Ca2AsI (R-3m) was studied in CHGNet 0.3.0+D3(BJ) (machine-learned potential), where its volume of the conventional unit cell (hexagonal axes) equals 348.5 Å³ and its number of formula units Z equals 3.
Within r²SCAN+rVV10, Hf₃PtS₆Se₂ (C2/m) is found to have a unit cell volume (Z = 2) of 528.1 Å³ and a volume per atom of 22.00 Å³.
CuBi (Pmma) was studied in rev-vdW-DF2, where its conventional cell volume equals 172.8 Å³ and its number of atoms in the cell equals 8.
Pd₂Ag (I4/mmm) was studied in r²SCAN, where its volume of the conventional unit cell equals 94.08 Å³ and its number of formula units Z equals 2.
VZn₃ (Pm3̄m) was studied in GGA-PBEsol, where its cell volume (4 atoms) equals 53.39 Å³ and its volume per atom equals 13.35 Å³.
SrZn₅ (Cmcm) was studied in r²SCAN, where its unit cell volume (24 atoms) equals 448.8 Å³ and its volume per atom equals 18.70 Å³.
SrGaGeH (P3m1) was studied in r²SCAN, where its volume of the conventional unit cell (4 atoms) equals 76.71 Å³.
Y₄Bi₂TeSe (P2/m) was studied in r²SCAN+rVV10, where its unit cell volume equals 229.4 Å³, its number of atoms in the cell equals 8 and its volume per atom equals 28.68 Å³.
fcc Cu was studied in GFN1-xTB (tight binding), where its unit cell volume equals 55.85 Å³ and its number of atoms in the cell equals 4.
SrCdAsI (R3̄m) was studied in PET-OMat-S+D3(BJ) (machine-learned potential), where its unit cell volume (hexagonal axes, 24 atoms) equals 765.9 Å³.
InGaSb₂ (P3m1) was studied in LAK, where its volume of the conventional unit cell equals 136.4 Å³ and its number of formula units Z equals 1.
Within r²SCAN, BaZnPtTe₃ (Pnma) is found to have a cell volume (24 atoms) of 751.9 Å³.
Within GGA-PBEsol, Zn3Al3SbAs2Se3 (Cm) is found to have a unit cell volume of 566.6 Å³, a number of atoms in the cell of 24 and a volume per atom of 23.61 Å³.
HgCdSe₂ (P3m1) was studied in GGA-PBE, where its unit-cell volume equals 120.9 Å³ and its number of formula units Z equals 1.
WReS₂Se₂ (P6̄m2) was studied in PBE+D3(BJ), where its unit cell volume (6 atoms) equals 112.2 Å³.
Within r²SCAN, Ag₄HgSi₂S₇ (Cc) is found to have a conventional cell volume (Z = 4) of 1221 Å³ and a volume per atom of 21.80 Å³.